Calculated properties

formula & symmetry & theory & result \\
\hline
Zr2InAl & P4/mmm & PET-OMAD-S (machine-learned potential) & cell volume 79.89 Å³; number of atoms in the cell 4 \\
Ti2ZrN3 & #129 & HISS & unit cell volume 122.6 Å³; number of formula units Z 2 \\
AuCu3-type Bi3La & - & r²SCAN & cell volume 125.6 Å³; number of formula units Z 1 \\
TiK2F6 & #225 & r²SCAN & volume of the conventional unit cell (36 atoms) 560.5 Å³ \\